| compound | space group | method | result |
|---|---|---|---|
| MgMn₅As₄ | Cm | r²SCAN | volume of the conventional unit cell (Z = 4) 849.2 Å³ |
| K₄CdAsP | Cm | r²SCAN | volume of the conventional unit cell (14 atoms) 470.7 Å³ |
| TiMoRu₃Co₃ | P-4m2 | HSE06 | unit cell volume (Z = 1) 99.68 Å³; volume per atom 12.46 Å³ |
| Co2Ni3Ag | P4/mmm | PBEsol | cell volume V (Z = 1) 68.84 Å³ |
| GaIn₄AsSb₄ | Cm | PBEsol | unit cell volume 640.9 Å³; number of formula units Z 2; volume per atom 32.05 Å³ |
| In₂Al₂N₃As | Cmm2 | SG4 | volume of the unit cell 244.5 Å³; number of formula units Z 2 |
| In₃GaAs₂Sb₂ | Cm | WC | unit cell volume 475.1 Å³; number of atoms in the cell 16; volume per atom 29.69 Å³ |
| Ta₃WMo₂ | Amm2 | EAM (force field) | unit cell volume (Z = 2) 200.7 Å³; volume per atom 16.72 Å³ |